Crystal; Space group; Functional; Result
Ni6ZnGe; P-6m2; r²SCAN; "volume of the unit cell (Z = 1) 88.24 Å³; volume per atom 11.03 Å³"
MoSSe; P3m1; r2SCAN+rVV10; "unit-cell volume 231.8 Å³; number of atoms in the cell 12; volume per atom 19.32 Å³"
LiAcOsH6; P-6m2; r²SCAN; "cell volume 93.24 Å³; number of formula units Z 1"
half-Heusler ScPtSb; F-43m; PBE; volume of the conventional unit cell (Z = 4) 261.1 Å³
SbH4I; P4/nmm; vdW-DF-C09; "unit cell volume (12 atoms) 197.6 Å³; volume per atom 16.47 Å³"
NbMo5CN5; Pm; PBEsol; "volume of the conventional unit cell 120.7 Å³; number of formula units Z 1"
In4SeS7; Cm; LDA; "unit-cell volume 524.7 Å³; number of formula units Z 2"
D019 MoCo3; P6_3/mmc; PBEsol; "cell volume 88.62 Å³; number of atoms in the cell 8"
RbKLi2Se2; P4mm; r²SCAN; "volume of the conventional unit cell 153.0 Å³; number of atoms in the cell 6"
Fe6Zn; P4/nmm; r²SCAN; "unit-cell volume 168.6 Å³; number of formula units Z 2"
ScTi3Ni8; R3m; SevenNet-l3i5 (machine-learned potential); "cell volume (hexagonal axes, 36 atoms) 456.9 Å³; volume per atom 12.69 Å³"
fluorite-type NiSi2; -; r²SCAN; "cell volume 157.2 Å³; number of formula units Z 4"
CuAl; Pm-3m; r²SCAN; "cell volume (Z = 1) 25.81 Å³; volume per atom 12.91 Å³"
EuNbO4; C2/c; HSE06; "conventional cell volume 305.0 Å³; number of formula units Z 4"
CaPt2Bi2; P21/m; r2SCAN+rVV10; "volume of the unit cell (10 atoms) 244.9 Å³; volume per atom 24.49 Å³"
PbBi4S7; P-3m1; r2SCAN+rVV10; "unit cell volume (12 atoms) 313.7 Å³; volume per atom 26.14 Å³"